When BiSb3S6 (Cm, no. 8) is calculated with PET-OMAD-S+D3(BJ) (machine-learned potential), the unit cell volume (20 atoms) is 462.9 Å³ and the volume per atom is 23.15 Å³.
We ran DFT (PBEsol) on HfZrCN (P3m1) and found that its cell volume V (Z = 1) is 48.29 Å³ and its volume per atom is 12.07 Å³.
We ran DFT (r2SCAN) on CrPt6Cu5 (Immm, no. 71) and found that its volume of the conventional unit cell is 326.2 Å³ and its number of atoms in the cell is 24.
When alpha-iron tetraphosphide (P21/c, no. 14) is calculated with r2SCAN+rVV10, the unit-cell volume (Z = 6) is 428.7 Å³.
We ran r2SCAN+SOC on Ba6NaCd2In3 (Immm, no. 71) and found that its volume of the conventional unit cell (Z = 2) is 943.3 Å³.
We ran hybrid DFT (HSE06) on W3V (Cmmm, no. 65) and found that its conventional cell volume is 121.2 Å³ and its number of formula units Z is 2.
When Hg6S5Se (P3m1, no. 156) is calculated with DFT (PBE), the volume of the conventional unit cell (Z = 1) is 332.3 Å³ and the volume per atom is 27.69 Å³.
We ran SevenNet-0 (machine-learned potential) on GeSi2O6 (C222, no. 21) and found that its volume of the conventional unit cell is 268.1 Å³ and its number of formula units Z is 2.
When Li6NCl3 (P-3m1, no. 164) is calculated with PBEsol+D3(BJ), the unit cell volume (Z = 1) is 134.3 Å³.
We ran DFT (LDA) on Sr2CuO2I (R-3m, no. 166) and found that its unit-cell volume (hexagonal axes) is 405.1 Å³ and its number of atoms in the cell is 18.
When Ti2Si2O7 (P21/c, no. 14) is calculated with r2SCAN+U, the unit-cell volume is 484.9 Å³, the number of formula units Z is 4 and the volume per atom is 11.02 Å³.
When α-tantalum hemicarbide (P-3m1, no. 164) is calculated with PET-OMat-S (machine-learned potential), the volume of the conventional unit cell is 41.81 Å³, the number of atoms in the cell is 3 and the volume per atom is 13.94 Å³.
When TiAsTe (C2/m, no. 12) is calculated with DFT (PBEsol) (remark: doubtful: it relaxed to a cell whose proportions differ from the given one's by over 8%), the unit cell volume (Z = 4) is 234.4 Å³.
When Co3NiAg2Al15 (Cm, no. 8) is calculated with DFT (PBEsol), the volume of the unit cell (42 atoms) is 612.4 Å³.
When AgCu3F7 (C2/m, no. 12) is calculated with r2SCAN+U, the cell volume (Z = 2) is 270.4 Å³.
We ran DFT (r2SCAN) on titanium dioxide (Pbca, no. 61) and found that its unit-cell volume (Z = 16) is 451.2 Å³ and its volume per atom is 9.400 Å³.